First-principles data

Zr2N2S [I4/mmm, #139] | r2SCAN meta-GGA (remark: doubtful) | unit cell volume (10 atoms): 205.9 Å³